Crystal	Functional	Remark	Change in threshold voltage [V]	Added thickness [Å]	E_form per cation w.r.t. crystalline oxide [eV]
YO_x-inserted amorphous SiO2/HfO2	r2SCAN	a learned potential made the glass	-0.468	2.57	-0.048